Computed values

rubidium iron tungsten oxide (RbFeW₂O₈) (P-3m1, trigonal)
functional: r2SCAN meta-GGA
cell volume per atom: 18 Å³ per atom

niobium ruthenium arsenide (NbRuAs) (P6₃mc, hexagonal)
functional: r2SCAN meta-GGA
cell volume per atom: 16 Å³ per atom

MoSeS (Cm, monoclinic)
functional: r2SCAN+rVV10
cell volume per atom: 19 Å³ per atom

ordered In₀.₅Al₀.₅P (P3m1, trigonal)
functional: DFT (PBEsol)
cell volume per atom: 23 Å³ per atom